First-principles data

crystal; space group; method; result
Ru2HfSb; P4/mmm; DFT (r2SCAN); "absolute value of the nuclear quadrupole coupling constant of hafnium 1297 MHz; Hf NQR frequency ν_NQR (highest line) 278 MHz; principal component of the electric field gradient at the antimony site 1.92 ×10²¹ V/m²; asymmetry parameter η of the Sb EFG tensor 0.00; absolute value of the nuclear quadrupole coupling constant of antimony 25.2 MHz; Sb NQR frequency ν_NQR (highest line) 7.56 MHz"
HfTaNb₂; P4/mmm, #123; DFT (r2SCAN); "absolute value of the nuclear quadrupole coupling constant of tantalum 641 MHz; Ta NQR frequency ν_NQR (highest line) 137 MHz; principal component of the electric field gradient at the niobium site 0.58 ×10²¹ V/m²; asymmetry parameter η of the Nb EFG tensor 0.00; absolute value of the nuclear quadrupole coupling constant of niobium 4.49 MHz; Nb NQR frequency ν_NQR (highest line) 0.748 MHz"
Co₂NiAl₃; P4/mmm, #123; DFT (r2SCAN); "absolute value of the nuclear quadrupole coupling constant of nickel 1.57 MHz; Ni NQR frequency ν_NQR (highest line) 0.797 MHz"
MoHS; P2₁/m, #11; r2SCAN+rVV10; "absolute value of the nuclear quadrupole coupling constant of hydrogen 0.027 MHz; H NQR frequency ν_NQR (highest line) 0.026 MHz; principal component of the electric field gradient at the sulfur site -3.52 ×10²¹ V/m²; asymmetry parameter η of the S EFG tensor 0.08; absolute value of the nuclear quadrupole coupling constant of sulfur 5.91 MHz; S NQR frequency ν_NQR (highest line) 2.96 MHz"
LiAlAs₂O₇; C2, #5; DFT (r2SCAN); "absolute value of the nuclear quadrupole coupling constant of aluminum 1.99 MHz; Al NQR frequency ν_NQR (highest line) 0.595 MHz; principal component of the electric field gradient at the arsenic site 12.0 ×10²¹ V/m²; asymmetry parameter η of the As EFG tensor 0.15; absolute value of the nuclear quadrupole coupling constant of arsenic 90.0 MHz; As NQR frequency ν_NQR (highest line) 45.2 MHz"
Ni₇AlGe₂; I4/mmm, #139; DFT (r2SCAN); "absolute value of the nuclear quadrupole coupling constant of germanium 0.538 MHz; Ge NQR frequency ν_NQR (highest line) 0.090 MHz"
SrBiF5; C2/c; DFT (r2SCAN); "absolute value of the nuclear quadrupole coupling constant of bismuth 87.2 MHz; Bi NQR frequency ν_NQR (highest line) 14.5 MHz"
MgSc₂I₆; C2/m, #12; r2SCAN+rVV10; "absolute value of the nuclear quadrupole coupling constant of scandium 6.25 MHz; Sc NQR frequency ν_NQR (highest line) 1.23 MHz"
MgAg₆Zn₂; C2/c, #15; DFT (r2SCAN); "absolute value of the nuclear quadrupole coupling constant of zinc 2.44 MHz; Zn NQR frequency ν_NQR (highest line) 0.661 MHz"
HfCu3Zn; P21/m; DFT (r2SCAN); "absolute value of the nuclear quadrupole coupling constant of zinc 4.12 MHz; Zn NQR frequency ν_NQR (highest line) 1.13 MHz"
SrNi₄Ge₄; I4/m, #87; DFT (r2SCAN); "absolute value of the nuclear quadrupole coupling constant of nickel 5.20 MHz; Ni NQR frequency ν_NQR (highest line) 2.81 MHz; principal component of the electric field gradient at the germanium site 6.91 ×10²¹ V/m²; asymmetry parameter η of the Ge EFG tensor 0.53; absolute value of the nuclear quadrupole coupling constant of germanium 32.8 MHz; Ge NQR frequency ν_NQR (highest line) 5.33 MHz"
ZrTiPd; I4mm; DFT (r2SCAN); "absolute value of the nuclear quadrupole coupling constant of titanium 8.88 MHz; Ti NQR frequency ν_NQR (highest line) 1.90 MHz; principal component of the electric field gradient at the palladium site -7.05 ×10²¹ V/m²; asymmetry parameter η of the Pd EFG tensor 0.00; absolute value of the nuclear quadrupole coupling constant of palladium 113 MHz; Pd NQR frequency ν_NQR (highest line) 33.8 MHz"
Mg₄CuGa; C2/c, #15; DFT (r2SCAN); "absolute value of the nuclear quadrupole coupling constant of gallium 14.6 MHz; Ga NQR frequency ν_NQR (highest line) 7.34 MHz"
SrAl₂C₂; P-3m1, #164; DFT (r2SCAN); "absolute value of the nuclear quadrupole coupling constant of aluminum 3.00 MHz; Al NQR frequency ν_NQR (highest line) 0.899 MHz; principal component of the electric field gradient at the carbon site 0.157 ×10²¹ V/m²; asymmetry parameter η of the C EFG tensor 0.00"
Sr₁₂Zn₆In; Im-3, #204; DFT (r2SCAN); "absolute value of the nuclear quadrupole coupling constant of zinc 10.6 MHz; Zn NQR frequency ν_NQR (highest line) 2.94 MHz; principal component of the electric field gradient at the indium site 0.00 ×10²¹ V/m²"
InPuVCl₆; P-31c, #163; r2SCAN+U; "absolute value of the nuclear quadrupole coupling constant of vanadium 0.217 MHz; V NQR frequency ν_NQR (highest line) 0.044 MHz; principal component of the electric field gradient at the chlorine site -5.91 ×10²¹ V/m²; asymmetry parameter η of the Cl EFG tensor 0.47; absolute value of the nuclear quadrupole coupling constant of chlorine 11.7 MHz; Cl NQR frequency ν_NQR (highest line) 6.04 MHz"